Calculated properties

Q: What does r2SCAN give for Fr₂PuF₆ in P3̄m1, No. 164?
A: The distance to the convex hull is 0.0 meV per atom, the mass density is 6.80 g/cm3 and the E_form (SOC) is -3.523 eV atom⁻¹.